First-principles data

According to HISS, AlRhF6 [R-3] has an electron effective mass m* of 2.69 m₀.
At the r2SCAN level, RhLa3C4 [C2/m] shows a shortest C–C bond length of 1.32 angstrom, a dNN(Rh–C) of 1.98 angstrom and a dNN(La–C) of 2.58 angstrom.
At the r2SCAN level, Sc3GeC [Cmcm] shows an avg. Bader charge (Sc) of 1.47 e, an avg. Bader charge (Ge) of -2.07 e and an avg. Bader charge (C) of -2.36 e.
At the TPSS level, Mo2NbTa3C6 [P3m1] shows a N(E) within ~0.4 eV of EF of 0.419 states/eV per atom.